{"formula": "cadmium hafnate (CdHfO₃)", "sg": "Cmcm, orthorhombic", "xc": "BEEF-vdW", "volume of the conventional unit cell (20 atoms) [Å³]": 254.6}
{"formula": "Al₄N₃Sb", "sg": "Pm, monoclinic", "xc": "PBEsol", "volume of the conventional unit cell [Å³]": 120.7, "number of atoms in the cell": 8}
{"formula": "PbZrF₈", "sg": "Pc, monoclinic", "xc": "r²SCAN+rVV10", "volume of the conventional unit cell [Å³]": 241.0, "number of formula units Z": 2}
{"formula": "HfMo₃S₅Te₃", "sg": "P3m1, trigonal", "xc": "r²SCAN+D3(BJ)", "volume of the conventional unit cell [Å³]": 253.3, "number of atoms in the cell": 12}
{"formula": "MgHgCu₈P₄", "sg": "C2/m, monoclinic", "xc": "PBEsol", "volume of the conventional unit cell [Å³]": 400.6, "number of formula units Z": 2}
{"formula": "PtS", "sg": "P42/mmc", "xc": "MS2", "volume of the conventional unit cell [Å³]": 74.00, "number of formula units Z": 2, "volume per atom [Å³]": 18.50}
{"formula": "ordered Si₀.₅Sn₀.₅", "sg": "R-3m, rhombohedral", "xc": "GFN1-xTB (tight binding)", "volume of the conventional unit cell (hexagonal axes) [Å³]": 317.5, "number of atoms in the cell": 12}
{"formula": "ReRh₂Pt", "sg": "P4/mmm, tetragonal", "xc": "r2SCAN", "volume of the conventional unit cell [Å³]": 57.28, "number of atoms in the cell": 4}
{"formula": "Rb₂GeS₃", "sg": "C2/m, monoclinic", "xc": "r²SCAN+rVV10", "volume of the conventional unit cell [Å³]": 719.0, "number of atoms in the cell": 24, "volume per atom [Å³]": 29.96}
{"formula": "Hf3NbAl2C2", "sg": "P3m1", "xc": "optB88-vdW", "volume of the conventional unit cell [Å³]": 129.3, "number of atoms in the cell": 8}
{"formula": "vanadium dichloride (VCl₂)", "sg": "Pmmn, orthorhombic", "xc": "r²SCAN+rVV10", "volume of the conventional unit cell (Z = 4) [Å³]": 251.9}
{"formula": "Zr₂RuN₃", "sg": "P-3m1, trigonal", "xc": "r2SCAN", "volume of the conventional unit cell [Å³]": 66.85, "number of atoms in the cell": 6}
{"formula": "ordered Mg₂.₅Zn₀.₅Sn₂", "sg": "P4/mmm, tetragonal", "xc": "r2SCAN", "volume of the conventional unit cell [Å³]": 224.8, "number of atoms in the cell": 10}
{"formula": "hexagonal barium titanium trisulfide", "sg": "P6₃/mmc, hexagonal", "xc": "PBE", "volume of the conventional unit cell [Å³]": 232.4, "number of formula units Z": 2}
{"formula": "Ta2Si", "sg": "I4/mcm", "xc": "HSE06", "volume of the conventional unit cell (12 atoms) [Å³]": 192.0, "volume per atom [Å³]": 16.00}
{"formula": "CuZr₂Sb₃", "sg": "P-4m2, tetragonal", "xc": "WC", "volume of the conventional unit cell [Å³]": 128.5, "number of formula units Z": 1, "volume per atom [Å³]": 21.42}
{"formula": "Zn₂GeSiBiSb₃", "sg": "P1, triclinic", "xc": "r2SCAN", "volume of the conventional unit cell (Z = 1) [Å³]": 229.5}
{"formula": "nickel (Ni)", "sg": "Im-3m, cubic", "xc": "PBE", "volume of the conventional unit cell [Å³]": 22.02, "number of atoms in the cell": 2}
{"formula": "LiInSi2O6", "sg": "C2/c", "xc": "r2SCAN", "volume of the conventional unit cell (40 atoms) [Å³]": 450.8}
{"formula": "RbAgSnBi2", "sg": "Pnma", "xc": "r2SCAN", "volume of the conventional unit cell [Å³]": 744.6, "number of atoms in the cell": 20, "volume per atom [Å³]": 37.23}
{"formula": "Co₃Ru₂Si₁₀", "sg": "I4/mmm, tetragonal", "xc": "PET-OMat-S (machine-learned potential)", "volume of the conventional unit cell [Å³]": 414.6, "number of atoms in the cell": 30}
{"formula": "RhCu₅", "sg": "R32, rhombohedral", "xc": "PBEsol", "volume of the conventional unit cell (hexagonal axes) [Å³]": 212.7, "number of formula units Z": 3, "volume per atom [Å³]": 11.82}
{"formula": "Zr₂Co₂Ag", "sg": "Immm, orthorhombic", "xc": "HSEsol", "volume of the conventional unit cell (Z = 2) [Å³]": 163.9}
{"formula": "CdAl₄SbAs₃Se", "sg": "Pm, monoclinic", "xc": "HSE06", "volume of the conventional unit cell (20 atoms) [Å³]": 502.3}